Calculated properties

## tetragonal Al8NP7 in P-4m2, at 3 GPa
PET-MAD-S 1.6 (machine-learned potential) results
direction-averaged lattice contribution to the thermal conductivity at 300 K: 64.27 W/(m·K)
300 K lattice thermal conductivity (LTC) transverse to the c axis: 64.49 W/(m·K)
lattice thermal conductivity κL along c at 300 K: 63.82 W/(m·K)
mean phonon thermal conductivity κph at 300 K, excluding phonon-isotope scattering: 64.27 W/(m·K)

## La2CoRuGe2 in P-4m2
r2SCAN meta-GGA results
log-log slope of magnetic moment versus volume: 16.9
modulus of hydrostatic compression: 60.8 GPa

## Rh(001)/Y2Si2O7(110) stack
r2SCAN+rVV10 results
interface distance d_int: 2.10 Å

## Ca2HoZn3 in P4/mmm, (001) surface
r2SCAN meta-GGA results
surface energy σ: 0.98 J/m^2